compound; space group; functional; remark; result
Cl3Cs2Li; No. 63; PET-OMAD-S (machine-learned potential); -; cell volume (Z = 4) 726.9 Å³
Eu3Hf3Sb4; No. 12; r2SCAN; -; "volume of the conventional unit cell 1195 Å³; number of formula units Z 4"
Al4HfSc; No. 216; HSE06; -; "cell volume 421.5 Å³; number of formula units Z 4"
BeC2N2O2; No. 115; r2SCAN+rVV10; -; "volume of the conventional unit cell 79.52 Å³; number of formula units Z 1"
NbP2Ta; No. 187; PBEsol; -; "volume of the unit cell 62.13 Å³; number of formula units Z 1"
SiO2 (silicon dioxide); No. 182; PBEsol; -; conventional cell volume (12 atoms) 192.0 Å³
MnNiP4; No. 10; HSE06; -; "volume of the conventional unit cell 76.66 Å³; number of atoms in the cell 6"
NiSiY; No. 187; PBEsol; -; "unit-cell volume (Z = 1) 52.05 Å³; volume per atom 17.35 Å³"
BeBiO3; R3; MACE-MPA-0+D3(BJ) (machine-learned potential); -; unit cell volume (hexagonal axes, Z = 6) 357.8 Å³
MoS7SeW3; No. 6; r2SCAN+D3(BJ); -; "unit cell volume 219.4 Å³; number of atoms in the cell 12; volume per atom 18.28 Å³"
Al3IrPt2; No. 65; HSE06; -; "volume of the unit cell 168.7 Å³; number of formula units Z 2; volume per atom 14.06 Å³"
As5In6N; No. 157; r2SCAN; -; unit cell volume (12 atoms) 310.0 Å³
Co2ScTi4Y; No. 6; PBEsol; -; "conventional cell volume 136.8 Å³; number of atoms in the cell 8; volume per atom 17.10 Å³"
AuZn2Zr3; No. 123; SevenNet-l3i5 (machine-learned potential); -; "cell volume (6 atoms) 116.4 Å³; volume per atom 19.39 Å³"
Ir4P2Sb2ScTa2Y; No. 6; PET-OMAD-S (machine-learned potential); -; "unit cell volume (12 atoms) 230.0 Å³; volume per atom 19.16 Å³"
HMo2; No. 141; r2SCAN; -; unit cell volume (Z = 8) 269.0 Å³
AlCrCu2O4; No. 12; PET-OMat-S (machine-learned potential); -; volume of the conventional unit cell (16 atoms) 173.2 Å³
CuAu-I ordered InGaAs2; P-4m2; PBE; -; unit-cell volume (4 atoms) 106.6 Å³
AlB2N3; No. 155; rVV10; -; "unit-cell volume (hexagonal axes, Z = 6) 376.9 Å³; volume per atom 10.47 Å³"
CaTa2O6 (calcium metatantalate); No. 62; HSE06+D3; -; unit cell volume (Z = 4) 436.3 Å³
BaO2 (barium dioxide); No. 71; r2SCAN; -; "unit cell volume (6 atoms) 109.7 Å³; volume per atom 18.28 Å³"
N2SbU2; No. 164; r2SCAN; -; "conventional cell volume (5 atoms) 96.06 Å³; volume per atom 19.21 Å³"
MnIr5; P2/m; r2SCAN+rVV10; -; conventional cell volume (Z = 1) 83.76 Å³
In4GaAlSb6; P3m1; PBEsol; -; cell volume (12 atoms) 391.9 Å³
La2Pd9Zr; No. 123; r2SCAN; -; "unit cell volume 211.8 Å³; number of atoms in the cell 12"
Al2B4CrMn3; No. 8; r2SCAN; doubtful; unit cell volume (Z = 2) 179.6 Å³
SeTe7Zn8; No. 25; r2SCAN; -; "cell volume 444.4 Å³; number of formula units Z 1; volume per atom 27.78 Å³"
Br6CrMgRb; No. 149; HSE06; -; cell volume V (9 atoms) 306.9 Å³
zinc-blende beryllium telluride; -; r2SCAN; -; unit cell volume (8 atoms) 181.6 Å³
CuMo; No. 51; PET-OMAD-S (machine-learned potential); -; "unit cell volume 53.63 Å³; number of atoms in the cell 4"
KCdCl2Br; P4/mmm; PET-MAD-S 1.6 (machine-learned potential); -; "conventional cell volume (Z = 1) 148.1 Å³; volume per atom 29.61 Å³"
Rb2CdCr2O8·2H2O; No. 2; r2SCAN; -; "cell volume 525.5 Å³; number of formula units Z 2"